perovskite KZnF3 (#221) by WC -> volume of the unit cell 66.70 Å³, number of formula units Z 1
V5B6 (#65) by r²SCAN -> volume of the conventional unit cell 189.9 Å³, number of atoms in the cell 22
K4PdP2S8 (P-1) by MACE-MPA-0+D3(BJ) (machine-learned potential) -> conventional cell volume 382.1 Å³, number of formula units Z 1
antiperovskite Ti3InC (Pm-3m) by r²SCAN -> volume of the unit cell 75.80 Å³, number of atoms in the cell 5
BiSbSe3 (#12) by PET-OMat-S+D3(BJ) (machine-learned potential) -> volume of the conventional unit cell 548.1 Å³, number of atoms in the cell 20
NbRh3 (#221) by PBE+SOC -> unit cell volume 59.12 Å³, number of atoms in the cell 4
GdV2O4 (#141) by r²SCAN -> cell volume V 320.0 Å³, number of atoms in the cell 28, volume per atom 11.43 Å³
Pb3SnSe4 (#123) by PBEsol -> conventional cell volume (Z = 1) 222.9 Å³
Ba2Rh2N3F3 (Fmm2) by SevenNet-l3i5 (machine-learned potential) -> cell volume (40 atoms) 841.8 Å³
LuAgCuZn3 (#38) by HSE06 -> unit cell volume (Z = 2) 204.3 Å³
ordered Ba0.5Sr0.5Tl2S2 (#10) by rev-vdW-DF2 -> unit cell volume 303.4 Å³, number of atoms in the cell 10
Pd3NaAg2O6 (P2/m) by PBEsol -> volume of the conventional unit cell 159.6 Å³, number of formula units Z 1